DFT-r2SCAN run on Ti6NiBi2 (P-62m) finished: energy above the convex hull = 12 meV/atom, cohesive energy = 4.40 eV atom⁻¹, total density of states (TDOS) at E_F = 0.49 per eV per atom, bare Sommerfeld coefficient = 10.44 mJ/(mol K²), density ρ = 7.64 g/cm3, formation energy per atom including spin-orbit coupling = -0.231 eV atom⁻¹
DFT-r2SCAN run on La2Pd12Sb7 (P-3) finished: energy above the convex hull = 5 meV/atom, cohesive energy = 4.26 eV atom⁻¹, total density of states (TDOS) at E_F = 0.33 per eV per atom, bare Sommerfeld coefficient = 16.4 mJ/(mol K²), density ρ = 9.57 g/cm3, formation energy per atom including spin-orbit coupling = -0.683 eV atom⁻¹
DFT-r2SCAN run on VMnAlC (P-3m1) finished: energy above the convex hull = 65 meV/atom, cohesive energy = 5.18 eV atom⁻¹, total density of states (TDOS) at E_F = 0.45 per eV per atom, bare Sommerfeld coefficient = 4.20 mJ/(mol K²), density ρ = 5.20 g/cm3
r2SCAN+rVV10 run on ZrVS4 (C2/m) finished: energy above the convex hull = 114 meV/atom, cohesive energy = 5.21 eV atom⁻¹, total density of states (TDOS) at E_F = 0.29 per eV per atom, bare Sommerfeld coefficient = 4.08 mJ/(mol K²), density ρ = 3.68 g/cm3
DFT-r2SCAN run on Heusler GdAu2In finished: energy above the convex hull = 0.0 meV/atom, cohesive energy = 4.06 eV atom⁻¹, total density of states (TDOS) at E_F = 0.41 per eV per atom, bare Sommerfeld coefficient = 3.88 mJ/(mol K²), density ρ = 12.92 g/cm3, formation energy per atom including spin-orbit coupling = -0.745 eV atom⁻¹
DFT-r2SCAN run on Sc3Hf2Zr (P2_1/m) finished: energy above the convex hull = 26 meV/atom, cohesive energy = 5.07 eV atom⁻¹, total density of states (TDOS) at E_F = 1.34 per eV per atom, bare Sommerfeld coefficient = 19.02 mJ/(mol K²), density ρ = 6.87 g/cm3, formation energy per atom including spin-orbit coupling = 0.014 eV atom⁻¹
DFT-r2SCAN run on Mn3FeRh4 (Pmmm) finished: energy above the convex hull = 1 meV/atom, cohesive energy = 4.91 eV atom⁻¹, total density of states (TDOS) at E_F = 0.40 per eV per atom, bare Sommerfeld coefficient = 7.52 mJ/(mol K²), density ρ = 9.45 g/cm3
DFT-r2SCAN run on CaPdTe (P-6m2) finished: energy above the convex hull = 105 meV/atom, cohesive energy = 4.00 eV atom⁻¹, total density of states (TDOS) at E_F = 0.20 per eV per atom, bare Sommerfeld coefficient = 1.38 mJ/(mol K²), density ρ = 6.19 g/cm3, formation energy per atom including spin-orbit coupling = -1.168 eV atom⁻¹
DFT-r2SCAN run on Ag7Zn5 (C2/m) finished: energy above the convex hull = 21 meV/atom, cohesive energy = 2.31 eV atom⁻¹, total density of states (TDOS) at E_F = 0.25 per eV per atom, bare Sommerfeld coefficient = 7.1 mJ/(mol K²), density ρ = 9.43 g/cm3
DFT-r2SCAN run on Y5Rh4In (P4/mmm) finished: energy above the convex hull = 18 meV/atom, cohesive energy = 5.30 eV atom⁻¹, total density of states (TDOS) at E_F = 0.44 per eV per atom, bare Sommerfeld coefficient = 10.3 mJ/(mol K²), density ρ = 7.57 g/cm3
DFT-r2SCAN run on Ti3Nb2Ga (P-3m1) finished: energy above the convex hull = 84 meV/atom, cohesive energy = 5.12 eV atom⁻¹, total density of states (TDOS) at E_F = 0.58 per eV per atom, bare Sommerfeld coefficient = 8.22 mJ/(mol K²), density ρ = 6.53 g/cm3
DFT-r2SCAN run on CrSnS2 (C2/m) finished: energy above the convex hull = 39 meV/atom, cohesive energy = 3.90 eV atom⁻¹, total density of states (TDOS) at E_F = 0.19 per eV per atom, bare Sommerfeld coefficient = 1.76 mJ/(mol K²), density ρ = 4.67 g/cm3, formation energy per atom including spin-orbit coupling = -0.732 eV atom⁻¹
DFT-r2SCAN run on Fe9Ge (C2/m) finished: energy above the convex hull = 0.0 meV/atom, cohesive energy = 4.64 eV atom⁻¹, total density of states (TDOS) at E_F = 0.42 per eV per atom, bare Sommerfeld coefficient = 9.9 mJ/(mol K²), density ρ = 8.09 g/cm3; vs expt.: Fe0.9Ge0.1 (α solid solution, Im-3m): density 7.97 g/cm³ (heat treated at 1000 C)
DFT-r2SCAN run on Pt15CuZn4 (P4/mmm) finished: energy above the convex hull = 0.0 meV/atom, cohesive energy = 5.07 eV atom⁻¹, total density of states (TDOS) at E_F = 0.82 per eV per atom, bare Sommerfeld coefficient = 38.6 mJ/(mol K²), density ρ = 18.36 g/cm3, formation energy per atom including spin-orbit coupling = -0.296 eV atom⁻¹
DFT-r2SCAN run on Hf4GaPN2 (P-6m2) finished: energy above the convex hull = 96 meV/atom, cohesive energy = 6.53 eV atom⁻¹, total density of states (TDOS) at E_F = 0.30 per eV per atom, bare Sommerfeld coefficient = 5.60 mJ/(mol K²), density ρ = 11.66 g/cm3, formation energy per atom including spin-orbit coupling = -1.371 eV atom⁻¹
DFT-r2SCAN run on La2CuSn2 (C2/m) finished: energy above the convex hull = 37 meV/atom, cohesive energy = 4.39 eV atom⁻¹, total density of states (TDOS) at E_F = 0.34 per eV per atom, bare Sommerfeld coefficient = 4.00 mJ/(mol K²), density ρ = 7.06 g/cm3, formation energy per atom including spin-orbit coupling = -0.734 eV atom⁻¹
r2SCAN+U run on Tl2SrV3F12 (C2/m) finished: energy above the convex hull = 11 meV/atom, total density of states (TDOS) at E_F = 0.21 per eV per atom, bare Sommerfeld coefficient = 8.8 mJ/(mol K²), density ρ = 5.20 g/cm3, formation energy per atom including spin-orbit coupling = -3.067 eV atom⁻¹
DFT-r2SCAN run on Y2CoGa2 (C2/m) finished: energy above the convex hull = 53 meV/atom, cohesive energy = 4.29 eV atom⁻¹, total density of states (TDOS) at E_F = 0.59 per eV per atom, bare Sommerfeld coefficient = 6.95 mJ/(mol K²), density ρ = 6.05 g/cm3
DFT-r2SCAN run on Au5Zn4Sn (P4/mmm) finished: energy above the convex hull = 67 meV/atom, cohesive energy = 2.77 eV atom⁻¹, total density of states (TDOS) at E_F = 0.26 per eV per atom, bare Sommerfeld coefficient = 6.0 mJ/(mol K²), density ρ = 13.45 g/cm3, formation energy per atom including spin-orbit coupling = -0.146 eV atom⁻¹
DFT-r2SCAN run on NbPd4 (I4/m) finished: energy above the convex hull = 25 meV/atom, cohesive energy = 4.93 eV atom⁻¹, total density of states (TDOS) at E_F = 0.69 per eV per atom, bare Sommerfeld coefficient = 8.15 mJ/(mol K²), density ρ = 11.3 g/cm3
DFT-r2SCAN run on RhCu3Zn6 (P21/m) finished: energy above the convex hull = 45 meV/atom, cohesive energy = 2.77 eV atom⁻¹, total density of states (TDOS) at E_F = 0.26 per eV per atom, bare Sommerfeld coefficient = 6.1 mJ/(mol K²), density ρ = 8.81 g/cm3
DFT-r2SCAN run on V4AuGeN2 (P-6m2) finished: energy above the convex hull = 77 meV/atom, cohesive energy = 5.22 eV atom⁻¹, total density of states (TDOS) at E_F = 0.46 per eV per atom, bare Sommerfeld coefficient = 8.64 mJ/(mol K²), density ρ = 8.58 g/cm3, formation energy per atom including spin-orbit coupling = -0.779 eV atom⁻¹
DFT-r2SCAN run on Sc3ZrP3 (P213) finished: energy above the convex hull = 57 meV/atom, cohesive energy = 5.43 eV atom⁻¹, total density of states (TDOS) at E_F = 0.72 per eV per atom, bare Sommerfeld coefficient = 11.83 mJ/(mol K²), density ρ = 4.25 g/cm3
DFT-r2SCAN run on Bi3MgZn2O8 (P-1) finished: energy above the convex hull = 78 meV/atom, cohesive energy = 3.96 eV atom⁻¹, total density of states (TDOS) at E_F = 0.20 per eV per atom, bare Sommerfeld coefficient = 6.6 mJ/(mol K²), density ρ = 7.42 g/cm3, formation energy per atom including spin-orbit coupling = -1.419 eV atom⁻¹
DFT-r2SCAN run on Ni2Cu3Ga (Cmcm) finished: energy above the convex hull = 70 meV/atom, cohesive energy = 4.08 eV atom⁻¹, total density of states (TDOS) at E_F = 0.41 per eV per atom, bare Sommerfeld coefficient = 5.88 mJ/(mol K²), density ρ = 9.15 g/cm3
DFT-r2SCAN run on VNiB (Cmcm) finished: energy above the convex hull = 43 meV/atom, cohesive energy = 5.75 eV atom⁻¹, total density of states (TDOS) at E_F = 0.61 per eV per atom, bare Sommerfeld coefficient = 4.32 mJ/(mol K²), density ρ = 7.04 g/cm3
DFT-r2SCAN run on Mn5Fe5Ga2 (C2/m) finished: energy above the convex hull = 103 meV/atom, cohesive energy = 3.77 eV atom⁻¹, total density of states (TDOS) at E_F = 0.52 per eV per atom, bare Sommerfeld coefficient = 14.8 mJ/(mol K²), density ρ = 7.36 g/cm3
DFT-r2SCAN run on Ca3Ag3Al (C2/m) finished: energy above the convex hull = 33 meV/atom, cohesive energy = 2.93 eV atom⁻¹, total density of states (TDOS) at E_F = 0.60 per eV per atom, bare Sommerfeld coefficient = 9.94 mJ/(mol K²), density ρ = 4.41 g/cm3
DFT-r2SCAN run on Sr2Cu3Ga5 (P-4m2) finished: energy above the convex hull = 77 meV/atom, cohesive energy = 3.28 eV atom⁻¹, total density of states (TDOS) at E_F = 0.33 per eV per atom, bare Sommerfeld coefficient = 7.9 mJ/(mol K²), density ρ = 6.13 g/cm3
DFT-r2SCAN run on RhAu4 (I4/m) finished: energy above the convex hull = 95 meV/atom, cohesive energy = 3.73 eV atom⁻¹, total density of states (TDOS) at E_F = 0.46 per eV per atom, bare Sommerfeld coefficient = 5.40 mJ/(mol K²), density ρ = 17.68 g/cm3, formation energy per atom including spin-orbit coupling = 0.079 eV atom⁻¹
DFT-r2SCAN run on Sc2CoNiIn4 (Amm2) finished: energy above the convex hull = 75 meV/atom, cohesive energy = 3.72 eV atom⁻¹, total density of states (TDOS) at E_F = 0.63 per eV per atom, bare Sommerfeld coefficient = 11.84 mJ/(mol K²), density ρ = 7.28 g/cm3
r2SCAN+rVV10 run on PuIF (P4/nmm) finished: energy above the convex hull = 31 meV/atom, cohesive energy = 4.56 eV atom⁻¹, total density of states (TDOS) at E_F = 0.71 per eV per atom, bare Sommerfeld coefficient = 5.01 mJ/(mol K²), density ρ = 9.03 g/cm3, formation energy per atom including spin-orbit coupling = -2.430 eV atom⁻¹